Simulation summary

We ran PET-OMat-S (machine-learned potential) on Ni5Rh4Ru (No. 156) ((0001) in-plane biaxial strain of +1.5%) and found that its ΔE vs. the undeformed cell is 6.855 meV atom⁻¹ and its average of the two in-plane principal stresses (tension taken as positive) is 5.587 GPa.
When Bi6Ga5In (No. 156) ((0001) in-plane biaxial strain of -3%) is calculated with DFT-r2SCAN (remark: doubtful), the ΔE vs. the undeformed cell is 16.48 meV atom⁻¹.
When Be3Zn3S5Se (P3m1) (+2% biaxial strain in the (0001) plane, other dimensions held) is calculated with PET-MAD-S 1.6 (machine-learned potential), the ΔE vs. the undeformed cell is 7.949 meV atom⁻¹ and the average of the two in-plane principal stresses (tension taken as positive) is 3.504 GPa.
We ran OFR2 on GeSi7 (No. 156) ((10-10) in-plane biaxial strain of -1%) and found that its ΔE vs. the undeformed cell is 2.962 meV atom⁻¹ and its average of the two in-plane principal stresses (tension taken as positive) is -2.218 GPa.